tetragonal ordered Sr0.8Ca0.2O (I4/m), V_O, 2b site (0, 0, 0.5); HSE06 (remark: further charges may be stable); (2+/+) level relative to the valence band maximum: 2.42 eV; (2+/+) level's depth below the conduction band minimum: 2.47 eV; (+/0) level relative to the valence band maximum: 3.90 eV; donor ionization energy (+/0): 0.99 eV
TaNbCN (P-3m1); PET-MAD-S 1.6 (machine-learned potential); frequency of the lowest Γ-point optical mode (negative values denote imaginary frequencies): 82.13 cm^-1
ZrNbAs2 (P-6m2); PET-OMat-S (machine-learned potential); frequency of the lowest Γ-point optical mode (negative values denote imaginary frequencies): 90.66 cm^-1
monoclinic zirconium tantalum nitride (Zr5TaN6) (C2/m), (001) surface, outermost layer a half-occupied layer of Zr, subsurface 3 N; r2SCAN; mean tensile surface stress (τ11 + τ22)/2: 0.0 N/m
orthorhombic Ir-Zn compound IrZn6 (Cmmm); r2SCAN; distance between the nearest iridium and zinc atoms: 2.57 angstrom; smallest zinc–zinc separation d_min: 2.58 angstrom
cubic Sc-Mn-Rh compound ScMn3Rh4 (Im-3m); r2SCAN; asymmetry parameter of the electric field gradient at Rh: 0.00
monoclinic Rh-Au-Ga compound RhAu2Ga8 (C2/m); r2SCAN; mean net atomic charge of Rh from Bader analysis: -0.96 e; mean net atomic charge of Au from Bader analysis: -0.98 e; mean net atomic charge of Ga from Bader analysis: 0.37 e
cubic Ba4MnSb3O12 (Im-3m); r2SCAN+U; mean net atomic charge of Ba from Bader analysis: 1.60 e; mean net atomic charge of Mn from Bader analysis: 1.59 e; mean net atomic charge of Sb from Bader analysis: 2.79 e; mean net atomic charge of O from Bader analysis: -1.36 e
InGa5P6 (Pmm2); PBEsol; εs: 13.0
orthorhombic bismuth indium aluminum selenide (Bi11In20AlSe48) (F222); HSEsol; magnetic moment per atom: 0.00 μ_B/atom
h-terbium indate; r2SCAN; F_vib(50 K): 58 meV per atom; F_vib(100 K): 56 meV per atom; F_vib(200 K): 46 meV per atom; F_vib(298 K): 27 meV per atom; F_vib(600 K): -68 meV per atom; F_vib(1000 K): -250 meV per atom
hexagonal hafnium zirconium niobium nitride (HfZrNbN3) (P-6m2); PET-MAD-S 1.6 (machine-learned potential); frequency of the lowest Γ-point optical mode (negative values denote imaginary frequencies): 73.51 cm^-1